Calculated properties

| Compound | Space group | Theory | Result |
|---|---|---|---|
| In$_2$GaAlP$_4$ | #160 | GFN1-xTB (tight binding) | conventional cell volume (hexagonal axes) 573.2 Å³; number of formula units Z 3; volume per atom 23.88 Å³ |
| CoSr$_2$PO$_6$ | Fm$\bar{3}$m | DFT-r2SCAN | conventional cell volume 429.1 Å³; number of formula units Z 4; volume per atom 10.73 Å³ |